First-principles data

With RPA on RPBE's orbitals, for r2SCAN's lowest face, we obtain for ZrNbC2 in R-3m a RPA surface energy of 1.91 J/m².

Calculations on ZrTaC2 in R-3m with RPA on RPBE's orbitals, for r2SCAN's lowest face yield a RPA surface energy of 1.99 J/m².

Calculations on YZrPd2 in Amm2 with RPA on RPBE's orbitals, for r2SCAN's lowest face yield a RPA surface energy of 1.50 J/m².